Within DFT (PBE), Gd4Ir7Si6 (Im-3m) is found to have a largest atomic moment of 6.92 μB, a magnetisation of 0.00 T, a size of the spin polarisation at Fermi level of 0.0 % and a lead of parallel spins over the best other order of -1 meV per magnetic atom.